Simulation summary

K2Zn(H2P2O7)2·2H2O (P-1), holes; r2SCAN+SOC (remark: The holes are so heavy that they may hop rather than move in bands, which the calculation assumes); S at carrier concentration 1e+18 cm⁻³ and T = 900 K: 806 uV/K; S at carrier concentration 1e+19 cm⁻³ and T = 900 K: 608 uV/K; S at carrier concentration 1e+20 cm⁻³ and T = 900 K: 409 uV/K; S at carrier concentration 1e+21 cm⁻³ and T = 900 K: 211 uV/K
CaFe2O4-type SrIn2O4, conduction electrons; HSE06+SOC; S at carrier concentration 1e+18 cm⁻³ and T = 900 K: -471 uV/K; S at carrier concentration 1e+19 cm⁻³ and T = 900 K: -277 uV/K; S at carrier concentration 1e+20 cm⁻³ and T = 900 K: -110 uV/K
Ag2 Mg1 S4 Sn1 (P-42m, No. 111), conduction electrons; r2SCAN+SOC (remark: The undoped crystal's own electrons and holes change the coefficient by 10 μV/K or more up to 10¹⁸ per cm³ at 900 K, and the second set's often at heavier doping and lower temperature too. Those values hang on the gap, and on giving electrons and holes the same relaxation time. r2SCAN usually makes a gap too narrow. HSE06 gives these bands a gap of 1.58 eV); S at carrier concentration 1e+18 cm⁻³ and T = 900 K: -485 uV/K; S at carrier concentration 1e+19 cm⁻³ and T = 900 K: -319 uV/K; S at carrier concentration 1e+20 cm⁻³ and T = 900 K: -156 uV/K
Ca1 O4 Sc2 (Fd-3m, No. 227), conduction electrons; HSE06+SOC; S at carrier concentration 1e+18 cm⁻³ and T = 900 K: -677 uV/K; S at carrier concentration 1e+19 cm⁻³ and T = 900 K: -479 uV/K; S at carrier concentration 1e+20 cm⁻³ and T = 900 K: -284 uV/K; S at carrier concentration 1e+21 cm⁻³ and T = 900 K: -114 uV/K